DFT results

r2SCAN run on monoclinic wolframite scandium niobate(011) slab, terminated by O over Sc finished: direction-averaged surface stress (tensile positive) = 0.8 N/m
PBEsol+DMFT at 600 K with a fixed double counting, paramagnetic run on orthorhombic barium nickel antimonide (BaNi2Sb4) [Fddd] finished: DMFT gap in the paramagnetic phase = 0.0 eV, DFT+DMFT mass enhancement factor = 1.21, electronic specific heat coefficient γ per formula unit from dynamical mean-field theory = 10.1 mJ/(mol K²), highest DMFT-calculated instantaneous local moment along the quantization axis = 0.95 Bohr magnetons, maximum persistent local magnetic moment along one axis in the paramagnetic state (DMFT) = 0.08 Bohr magnetons
r2SCAN run on trigonal europium tantalum oxide (Eu5Ta4O15) [P-3m1] finished: minimum Ta–O interatomic distance = 1.87 Å, minimum Eu–O interatomic distance = 2.48 Å
r2SCAN run on SrPtAl2 [R3m] finished: density of states within about 0.2 eV of the Fermi energy = 0.477 states/eV per atom, mean carrier speed at the Fermi energy = 5.583 10⁵ m/s, Drude plasma energy ħω_p averaged over directions = 4.613 eV, ab-plane unscreened plasma frequency = 4.927 eV, c-axis unscreened plasma energy = 3.911 eV, orientation-averaged ρλ product = 16.02 10⁻¹⁶ Ω m²
r2SCAN+U run on CaCuW2O8 [P-1] finished: ΔE_hull = 36 meV per atom, theoretical density = 6.59 g/cm3
r2SCAN with HSE06 band edges run on tetragonal Hf2ON2 [I4/mmm], N-on-O antisite defect finished: unpaired-spin count for q = 0 = 1, unpaired-spin count for q = -1 = 0.00
r2SCAN+U run on tetragonal magnesium vanadium oxide (Mg4VO5) [I4/m], at a temperature of 300 K finished: phonon thermal conductivity in the a direction inside one 100 nm grain = 18 W/(m K), κL along b in a single 100 nm grain = 18 W/(m K), lattice thermal conductivity κL of an individual 100 nm crystallite along the c axis = 18 W/(m K)
r2SCAN+U+rVV10 shifted to the HSE06 gap run on monoclinic V2AtCl5 [Pm] finished: static refractive index n(0) = 2.10, electronic part of the relative permittivity (εel) = 4.40, RI at 589 nm = 2.57, birefringence in the long-wavelength limit = 0.253, optical anisotropy Δn (589 nm) = 0.824, direct absorption onset at α = 1 μm⁻¹ = 2.06 eV